Calculated properties

At the r²SCAN level, CsCl-type LiTl shows a plasma energy ħω_p of 8.92 eV, an RMS Fermi velocity of 13.7 ×10⁵ m/s and a product of resistivity and mean free path of 8.69 ×10⁻¹⁶ Ω m².
At the HSE level, WPd3 (I4/mmm, tetragonal) (at 5 gigapascals) shows a cell volume per atom of 14.4 A^3/atom.
At the GGA-PBEsol level, Al4NPAs2 (P-42m, tetragonal) ((001)-plane biaxial strain: +2%) shows a lowest zone-center optical phonon frequency (negative if imaginary) of 104.0 cm-1.
At the HSE level, La2SiO5 (C2/c, monoclinic) ((001)-plane biaxial strain: +3%) (remark: doubtful) shows a hole conductivity effective mass (directional harmonic mean) of 2.124 m₀.
At the PBEsol+DMFT at 600 K with a fixed double counting, paramagnetic level, Fe3Cu (Pm-3m, cubic) shows an energy gap from paramagnetic DMFT of 0.0 eV, a largest equal-time local moment along one axis in DMFT of 2.46 μB and a maximum persistent local magnetic moment along one axis in the paramagnetic state (DMFT) of 1.96 μB.
At the HSE level, Ca vacancy in Ca2VO4Cl (Pbcm) (site 4d at 0.36 0.53 0.25) shows an ε(1-/2-) − Ev of 1.21 eV and an Ec − ε(1-/2-) of 3.72 eV.
According to r2SCAN+rVV10, Ti3Ir2NiAl3 (P-62m) (+1.5% biaxial strain in the (0001) plane) has a theoretical E_gap of 0.00 eV.
At the r2SCAN+rVV10 level, Pb2S (P4/nmm, tetragonal) shows a decomposition energy (negative if stable) of 17 meV per atom, an atomisation energy per atom of 3.52 eV per atom and a DOS at the Fermi level of 0.19 per eV per atom.
According to r²SCAN, LaInTeO6 (P-31c, trigonal) has a frequency of the highest polar LO mode of 708 cm-1.
According to r2SCAN + spin-orbit coupling, holes in Sr3Lu2O6 (I4/mmm, tetragonal) has a peak thermoelectric power factor per relaxation time at 300 K of 10 ×10¹⁰ W/(m K² s), a peak thermoelectric power factor per relaxation time at 600 K of 22 ×10¹⁰ W/(m K² s) and a peak thermoelectric power factor per relaxation time at 900 K of 29 ×10¹⁰ W/(m K² s).
According to r2SCAN+rVV10, CuAg3Mo2Te8 (F222, orthorhombic) ((010)-plane biaxial strain: -1%) has an a-axis length of 11.73 Å, a lattice parameter b of 12.09 Å, a c-axis lattice parameter of 12.03 Å, a crystal density of 6.224 g/cm^3, an average nearest-neighbor distance ⟨dNN⟩ of 2.602 Å and a d_min(Ag–first shell) of 2.718 Å.
At the r²SCAN level, the spinel CuZr2S4(100) surface (terminated by Cu over Zr2S4) shows a vacuum work function of 4.11 eV.
At the vdW-DF2 level, a (001) film of RbAgS3 (about 10 Å thick (on the ordered crystal's own axes)) shows a theoretical minimum direct band gap of 1.521 eV.
According to r2SCAN+U shifted to the HSE06 gap, Ca3CoRhO6 (C2/c, monoclinic) has a long-wavelength index of refraction of 2.31, an ion-clamped dielectric constant of 5.32, a refractive index at a wavelength of 589 nm of 2.31, a Δn(λ → ∞) of 0.327, a birefringence value (Δn) at λ = 589 nm of 1.154 and a threshold energy for direct absorption of 1 per micrometer of 1.63 eV.
According to PBEsol+DMFT, a sheet of Mg2VI6 (C2/m) (2 layers) has a largest long-lived d-shell local moment in the paramagnetic state of 3.022 μB and a maximum instantaneous local moment of a d shell of 3.109 μB.
According to rev-vdW-DF2, Li3GaGe2 (Cmcm, orthorhombic) has a magnetization M of 0.00 μB per atom.